{"formula": "Cu2HfIn", "sg": "P63/mmc", "xc": "r2SCAN meta-GGA", "average imaginary part of the interband relative permittivity (800–2500 nm)": 19}
{"formula": "Cu2TiTe3", "sg": "Imm2", "case": "temperature: 600, bands: hse06, carriers: holes, doping: 19", "xc": "r2SCAN's bands fitted to HSE06's (with spin-orbit coupling)", "electronic band gap used (HSE06 hybrid functional, spin-orbit effects included) [eV]": 1.01}
{"formula": "orthorhombic GaO5ScSr2", "sg": "Cmc21, #36", "xc": "r2SCAN meta-GGA", "B/G": 1.80, "v_l [km/s]": 5.48, "transverse sound velocity [km/s]": 3.09, "average sound velocity [km/s]": 3.44, "θ_D [K]": 429, "theoretical minimum κ_L [W/m·K]": 1.1}
{"formula": "tetragonal Cu2InLa3", "sg": "P4/mmm, #123", "xc": "r2SCAN meta-GGA", "cell volume per atom [A^3/atom]": 26.4}